formula & symmetry & method & result \\
\hline
In12Ga4Ir2O15 & Pnn2 & r²SCAN & cell volume V (66 atoms) 1005 Å³ \\
C$_{14}$H$_{14}$Cu$_2$I$_2$N$_4$ & C2/c, #15 & r2SCAN+rVV10 & cell volume V 1666 Å³; number of formula units Z 4; volume per atom 11.57 Å³ \\
Ir$_2$Cu$_2$Ag & C2/m, #12 & HSE03 & unit cell volume 139.9 Å³; number of atoms in the cell 10; volume per atom 13.99 Å³ \\
Mg$_2$Zr$_2$Ag & I4/mmm, #139 & PBEsol & cell volume V 204.7 Å³; number of atoms in the cell 10; volume per atom 20.47 Å³ \\
orthorhombic PbS₄Tm₂ & Pnma, no. 62 & r²SCAN & cell volume V (Z = 4) 667.0 Å³; volume per atom 23.82 Å³ \\
Tl$_2$PbTe$_2$ & R3m, #160 & r2SCAN+rVV10 & cell volume V (hexagonal axes, 15 atoms) 525.8 Å³ \\
strontium aluminum niobate & P4/mmm, #123 & r²SCAN & cell volume V (10 atoms) 120.4 Å³ \\
Rb$_2$CuPd$_2$S$_4$ & Fmmm, #69 & r2SCAN+rVV10 & conventional cell volume 2567 Å³; number of formula units Z 12; volume per atom 23.77 Å³ \\